Mo1 Pt1 S2 Se2 in P-6m2 / rVV10 / unit cell volume (Z = 1): 124.1 Å³
Ge1 O5 Sn3 in P2_1 / r2SCANh / volume of the conventional unit cell: 295.6 Å³ / number of formula units Z: 2
post-perovskite magnesium metagermanate / DFT-r2SCAN / unit cell volume: 181.8 Å³ / number of formula units Z: 4
Fe32O35 (iron oxide) in P1 / r2SCAN+U / unit cell volume (Z = 1): 702.8 Å³